First-principles data

Compound	Symmetry	Method	C<sub>p</sub>(300 K) from r2SCAN [J/(mol K)]
NaGa4	I4/mmm	r2SCAN, quasi-harmonic to first order, at constant pressure, with the electrons' part, if any	124.0